Computed values

At the DFT (r2SCAN) level, amorphous Zr66Pd21N13 (remark: a learned potential made the glass) shows a Kubo-Greenwood resistivity at 300 K of 191 μΩ-cm.